HSE run on tetragonal BeMgO₄Zn₂(110) slab [I4̄2m], O termination above 2 Zn, from the bulk band edges finished: E_vac − E_VBM = 7.09 eV
r²SCAN run on tetragonal CaMg₃Rh₄ [P4/mmm] finished: density of states at the Fermi energy = 0.49 per eV per atom
HSE run on Ni2AgSb [P4/mmm] finished: frequency of the lowest Γ-point optical mode (negative values denote imaginary frequencies) = 30.42 cm⁻¹
r²SCAN run on monoclinic Ga₃InP₃Sb [Pm] finished: frequency of the lowest Γ-point optical mode (negative values denote imaginary frequencies) = 49.23 cm⁻¹